r2SCAN+D4 predicts that BaCu2Te2 (Pnma) has a conventional cell volume (20 atoms) of 510.0 Å³ and a volume per atom of 25.50 Å³.